Computed values

With HSE, we obtain for a randomly substituted solid solution of GaN0.077P0.923 (F-43m, #216) a bandgap calculated with spin–orbit coupling (SOC) of 1.90 eV.
Calculations on electron carriers in CuBi5S8 (C2, #5) with HSE06 with spin–orbit coupling yield a maximum power factor per unit relaxation time (PF/τ) at 300 K of 3.3 ×10¹⁰ W/(m K² s), a maximum power factor per unit relaxation time (PF/τ) at 600 K of 7.4 ×10¹⁰ W/(m K² s) and a maximum power factor per unit relaxation time (PF/τ) at 900 K of 10 ×10¹⁰ W/(m K² s).
Calculations on Zn3RhSc4 (Pmmm, #47) with r²SCAN yield a shear modulus of 47.1 GPa, a modulus of elasticity in tension of 121 GPa, a Poisson coefficient of 0.28, a ρ_calc of 5.53 g/cc, a bulk modulus −V(∂P/∂V) of 93.6 GPa and a universal elastic anisotropy index of 1.3.
Calculations on RhRuZr2 (P4/mmm, #123) with r²SCAN yield a mean interband ε″ (800–2500 nm) of 32.
Calculations on Ga2Rh3Nb (P4/mmm, #123) with r²SCAN yield a DOS at EF of 0.32 per eV per atom.
Calculations on Rb2Mg2S3 (C2/m) with r²SCAN+rVV10 yield an electron m* at 10° relative to the a axis of 0.31 m₀, an electron m* (∥ b) of 0.35 m₀ and a me* at 10° from the ab-plane normal of 0.36 m₀.
Calculations on Fm-3m SrS(100) on Fm-3m CsF(100) with r²SCAN+rVV10 with HSE06 band edges yield a band offset VBM(SrS) − VBM(CsF) of 4.45 eV and a band offset CBM(SrS) − CBM(CsF) of 0.517 eV.
With r²SCAN, we obtain for Pt2Ca3Sr4 (C2/m, #12) a Ca–Pt nearest-neighbor distance of 2.89 Å and a Sr–Pt nearest-neighbor distance of 3.10 Å.